Q: What does r2SCAN+rVV10 give for a film of Zr(0001) [P6<sub>3</sub>/mmc] on MoN(11-20) [P6<sub>3</sub>mc]?
A: The work of separation is 4.60 J m⁻², the shortest distance across the interface is 2.09 Å and the contact potential difference Φ(Zr) − Φ(MoN) is 0.22 eV.

Q: What does r2SCAN give for tetragonal CoLaNSi [P4/nmm]?
A: The absolute value of the nuclear quadrupole coupling constant of nitrogen is 0.098 MHz and the highest ν<sub>NQR</sub>(N) is 0.073 MHz.

Task: estimate the r2SCAN result for orthorhombic Al<sub>3</sub>As<sub>2</sub>BP<sub>2</sub> [Pmm2] (remark: without LO-TO splitting).
Answer: top zone-centre optical mode 610 1/cm

Task: estimate the r2SCAN result for hexagonal PSn<sub>3</sub>Ti<sub>5</sub> [P6<sub>3</sub>/mcm].
Answer: width of the hyperbolic frequency range 0.00 eV and ⟨ε<sub>2</sub>^inter⟩ (800–2500 nm) 33

Q: What does HSE06 give for Ir substituting for Os in OsHCl6 [C2/m] (1 in 4) (remark: doubtful: it includes the strain energy of another functional's geometry)?
A: The energy of substitution is 0.81 eV.

Q: What does PET-OMAD-S+D3(BJ) (machine-learned potential) give for In2GaAl2BAs6 [P1] (P1 order with 55% unlike pairs)?
A: The atomic volume is 22.0 A^3/atom.

Task: estimate the HSE06 result for tetragonal Al<sub>7</sub>Lu<sub>2</sub>Mg [P-4m2].
Answer: calculated energy band gap 0.00 eV

Q: What does r2SCAN give for Sc2CoRh [P4/mmm]?
A: The bulk modulus K is 123 GPa.

Q: What does perturbation theory (r2SCAN) give for orthorhombic BeHg<sub>2</sub>Te<sub>3</sub> [Cmc2<sub>1</sub>]?
A: The ε<sub>∞</sub> used in AMSET is 10.4.

Q: What does r2SCAN+rVV10 give for P4/nmm Ba2OTe(001) on P-4m2 AlInP2(001) [zincblende (100)]?
A: The work of separation is 0.55 J m⁻², the shortest distance across the interface is 2.87 Å and the interface dipole potential is -1.30 eV.

Q: What does BLYP give for rhombohedral ordered Mg<sub>0.8</sub>Hg<sub>0.2</sub>S [R-3m] (remark: doubtful: it includes the strain energy of another functional's geometry)?
A: The formation enthalpy is -1.21 eV atom⁻¹.

Task: estimate the r2SCAN result for Mg5Zn3In3 [P1].
Answer: unscreened plasma frequency 6.64 eV, v<sub>F</sub>,rms 10.3 ×10⁵ m/s, electrical resistivity times electron MFP 12.1 ×10⁻¹⁶ Ω m², plasma frequency along the direction where it is lowest 5.95 eV, largest principal plasma frequency 7.09 eV and ρλ along the most favorable axis 10.8 ×10⁻¹⁶ Ω m²

Q: What does r2SCAN+rVV10 shifted to the HSE06 gap give for monoclinic BrClPd [P2<sub>1</sub>/c]?
A: The long-wavelength limit of the optical refractive index n<sub>∞</sub> is 2.76, the ε<sub>inf</sub> is 7.62, the index of refraction at 589 nm is 3.61, the zero-frequency electronic birefringence Δn(0) is 0.408, the refractive-index anisotropy at 589 nm is 1.225 and the threshold energy for direct absorption of 1 per micrometer is 2.34 eV.

Q: What does r2SCAN give for tetragonal GeNNiSr [P4/nmm]?
A: The average Sr Bader charge is 1.48 e, the average Ni Bader charge is -0.18 e, the average Ge Bader charge is 0.41 e and the average N Bader charge is -1.70 e.

Task: estimate the r2SCAN+DMFT at 600 K with a fixed double counting result for rhombohedral MoTi<sub>3</sub> [R-3m] (double counting: fixed, bands: r2scan, kelvin: 600).
Answer: DMFT magnetic-ion character of the band-edge states (lesser of the two edge values, 0 if there is no gap or a broad band defines it) 0.00 %

Q: What does r2SCAN give for SbInSe3 [R3c] (remark: doubtful)?
A: The one-third of the trace of the high-frequency dielectric tensor is 11.94 and the polarization-averaged long-wavelength refractive index is 3.455.